{"compound": "MoReLi12N8", "space_group": "P-4m2", "method": "PET-OMat-S (machine-learned potential)", "unit cell volume (22 atoms) [Å³]": 218.0}